{"compound": "Sr2FeN2", "space_group": "C2/m", "method": "DFT (r2SCAN)", "C11 [GPa]": 107, "C12 [GPa]": 39.5, "C13 [GPa]": 16.0, "C22 [GPa]": 151, "C23 [GPa]": 44.0, "C33 [GPa]": 128}
{"compound": "AsLaSeSr", "space_group": "R3m, no. 160", "system": "yttrium-for-strontium substitution, Δμ at the growth limit of lowest defect ΔHf", "method": "r²SCAN+rVV10 with HSE06 band edges", "defect formation energy at mid-gap [eV]": -0.27}
{"compound": "BaO6OsPt", "space_group": "P-31c, no. 163", "method": "DFT (r2SCAN)", "average volume per atom [Å³ per atom]": 15.3}
{"compound": "rhombohedral silver bismuth selenide", "space_group": "R-3m, no. 166", "system": "vanadium-for-bismuth substitution", "method": "r²SCAN with HSE06 band edges", "ZPL energy for hole capture by the -1 charge state [eV]": 0.40, "relaxation energy for hole capture in charge state -1 [eV]": 0.15, "mean phonon energy of the q → q + 1 hole-capture transition with q = -1 [meV]": 15, "Huang–Rhys factor S (lower bound, hole capture, q = -1)": 9.6, "classical hole capture barrier (q = -1) [eV]": 0.10, "luminescence peak if a centre of charge -1 captures a hole radiatively [eV]": 0.25}
{"compound": "BiO6SbSr2", "space_group": "R-3, no. 148", "system": "pressurized to 8 GPa", "method": "DFT (r2SCAN)", "calculated Eg [eV]": 2.88}
{"compound": "ordered ScSe0.8S0.2", "space_group": "Immm, no. 71", "method": "DFT (r2SCAN)", "σ_abs/V for a small spherical nanoparticle in water at λ = 400–700 nm [μm²/μm³]": 41, "σ_abs/V for a small spherical nanoparticle in water at λ = 700–1350 nm [μm²/μm³]": 8.9}
{"compound": "ZnScRhO4", "space_group": "Imma", "system": "holes", "method": "r²SCAN+SOC", "remark": "The undoped crystal's own electrons and holes change the coefficient by 10 μV/K or more up to 10¹⁸ per cm³ at 900 K, and the second set's often at heavier doping and lower temperature too. Those values hang on the gap, and on giving electrons and holes the same relaxation time. r2SCAN usually makes a gap too narrow. HSE06 gives these bands a gap of 2.66 eV", "Seebeck coefficient (1e+18 cm⁻³ doping, 300 K) [μV/K]": 598, "Seebeck coefficient (1e+19 cm⁻³ doping, 300 K) [μV/K]": 401, "Seebeck coefficient (1e+20 cm⁻³ doping, 300 K) [μV/K]": 214, "Seebeck coefficient (1e+21 cm⁻³ doping, 300 K) [μV/K]": 88}
{"compound": "AuSeSrTe2Y", "space_group": "Cmcm, no. 63", "method": "r²SCAN+rVV10 shifted to the HSE06 gap", "na(589 nm)": 3.58, "refractive index along the b axis at 589 nm": 3.52, "refractive index at 589 nm for light polarized along c": 3.33}
{"compound": "HgS5SeZn5", "space_group": "P3m1, no. 156", "system": "-1.6% [0001] uniaxial strain", "method": "PET-MAD-S 1.6 (machine-learned potential)", "average volume per atom [Å³ per atom]": 21.0}
{"compound": "Ba2BeO3", "space_group": "Cmce, no. 64", "method": "hybrid DFT (HSE06)", "calculated minimum direct band gap [eV]": 4.34, "calculated band gap with SOC [eV]": 4.31}
{"compound": "TbCo2Si2", "space_group": "I4/mmm", "method": "DFT (r2SCAN)", "imaginary dielectric function ε2 (interband only) at 0.5 eV": 48, "imaginary dielectric function ε2 (interband only) at 0.75 eV": 45, "imaginary dielectric function ε2 (interband only) at 1 eV": 27, "imaginary dielectric function ε2 (interband only) at 1.25 eV": 21, "imaginary dielectric function ε2 (interband only) at 1.5 eV": 17, "imaginary dielectric function ε2 (interband only) at 2 eV": 13}
{"compound": "La2LiO6Pt", "space_group": "P2_1/c, no. 14", "method": "DFT (r2SCAN)", "m(Pt) [Bohr magnetons]": 0.31}
{"compound": "SnSi4", "space_group": "I-4m2", "system": "+2% biaxial strain in the (001) plane", "method": "DFT (r2SCAN)", "lattice strain perpendicular to the (001) planes [%]": -1.556}
{"compound": "Ca2O8Ti3", "space_group": "C2/m, no. 12", "system": "aluminum-for-titanium substitution, crystallographic site 2a located at 0, 0, 0", "method": "r²SCAN with HSE06 band edges", "remark": "further charges may be stable", "(0/1-) acceptor level above the valence band [eV]": 1.01, "(0/1-) acceptor level below the conduction band [eV]": 3.41}
{"compound": "Mo2PtRu3W2", "space_group": "Cmm2, no. 35", "method": "hybrid DFT (HSE06)", "remark": "doubtful: it includes the strain energy of another functional's geometry", "ΔEf [eV per atom]": -0.04}
{"compound": "ordered ZnGa0.75Al0.25", "space_group": "C2/m, no. 12", "method": "DFT (r2SCAN)", "lightness (L*)": 92, "CIELAB a* (+ red, − green)": 0.00, "CIELAB yellow-blue coordinate b*": 0.00, "CIE 1976 a,b chroma": 0.00}
{"compound": "P63/mmc Zr(10-10) on R-3m RbLuS2(0001)", "method": "r²SCAN+rVV10", "remark": "this method failed a lab check: work of separation", "interfacial work of separation [J/m^2]": 0.271}
{"compound": "IrMgSn2", "space_group": "Cmcm, no. 63", "method": "DFT-LDA", "mean density of states in a window of roughly ±0.2 eV centred on EF [states/eV per atom]": 0.298}
{"compound": "Al8PdRh2", "space_group": "P-1, no. 2", "method": "DFT (r2SCAN)", "width of the energy range where the principal components of Re ε differ in sign [eV]": 0.00, "interband ε2 averaged over 800–2500 nm": 34}
{"compound": "WTaPd4", "space_group": "P4/mmm", "method": "SOGGA", "mean density of states in a window of roughly ±0.2 eV centred on EF [states/eV per atom]": 0.724}
{"compound": "AgMnO4", "space_group": "P21/c", "system": "electrons", "method": "HSE06+SOC", "Seebeck coefficient (1e+18 cm⁻³ doping, 600 K) [μV/K]": -760, "Seebeck coefficient (1e+19 cm⁻³ doping, 600 K) [μV/K]": -562, "Seebeck coefficient (1e+20 cm⁻³ doping, 600 K) [μV/K]": -364, "Seebeck coefficient (1e+21 cm⁻³ doping, 600 K) [μV/K]": -169}
{"compound": "CsH6IrKRb", "space_group": "F-43m, no. 216", "method": "DFT (PBEsol)", "Voigt–Reuss–Hill shear modulus [GPa]": 11.64, "VRH-averaged elastic modulus E [GPa]": 30.33, "highest Γ-point phonon frequency of the simulation cell [cm⁻¹]": 2065, "VRH Poisson's ratio": 0.303, "longitudinal wave speed cL in a polycrystal [km/s]": 2.973, "vt (polycrystal) [km/s]": 1.580}
{"compound": "double perovskite strontium aluminum niobate", "method": "hybrid DFT (HSE06)", "calculated Eg [eV]": 4.53}
{"compound": "crystalline Hf3AlN4 on amorphous ZrO2 with 7 O/nm² between them", "method": "DFT (r2SCAN)", "remark": "a learned potential made the glass; this method failed its lab check", "gate electrode EWF [eV]": 3.854}